Computed values

UFe2SiC (Cmcm)
functional: r2SCAN meta-GGA
bulk modulus K: 143 GPa

monoclinic Cd$_2$ZnS$_3$ (#9)
functional: r²SCAN+rVV10
bulk modulus K: 68 GPa